r2SCAN+rVV10 predicts that SnSb2Te3 in P-3m1 has a cell volume (12 atoms) of 382.4 Å³.
DFT-r2SCAN gives β-NbO(PO4) in P2_1/c a cell volume (56 atoms) of 799.7 Å³.
DFT-r2SCAN predicts that HfZrNiSi3 in Pm has a conventional cell volume of 96.27 Å³ and a number of atoms in the cell of 6.
MACE-MPA-0 (machine-learned potential) predicts that ScInO3 in P6_3/mmc has a cell volume V (10 atoms) of 131.8 Å³ and a volume per atom of 13.18 Å³.
DFT-PBEsol predicts that SrCaTiSnO6 in Pmmm has a volume of the unit cell (Z = 1) of 124.1 Å³ and a volume per atom of 12.41 Å³.
DFT-r2SCAN predicts that Mn2RhGe in P4/mmm has a unit cell volume of 56.28 Å³ and a number of formula units Z of 1.
PET-MAD-S 1.6 (machine-learned potential) gives Ge2Si5C in I-4 a cell volume V (Z = 2) of 281.5 Å³ and a volume per atom of 17.59 Å³.
DFT-PBEsol predicts that Ruddlesden-Popper Sr3Mo2O7 in I4/mmm has a volume of the conventional unit cell (24 atoms) of 317.7 Å³.